Calculated properties

r2SCAN+DMFT on the frontier bands at 600 K, paramagnetic run on Y2TcS4 (space group Cmc21), bands: r2scan, kelvin: 600 finished: band gap in the paramagnetic state (frontier-band DMFT) = 0.0 eV, long-time local moment mz (frontier-band DMFT, PM phase) = 0.7 μB, z component of the instantaneous local moment in frontier-band DMFT = 1.02 μB
r2SCAN+DMFT on the frontier bands at 600 K, paramagnetic run on tetragonal NiCs₂F₅ (space group P4/mmm), bands: r2scan, kelvin: 600 finished: band gap in the paramagnetic state (frontier-band DMFT) = 6.3 eV, long-time local moment mz (frontier-band DMFT, PM phase) = 2.7 μB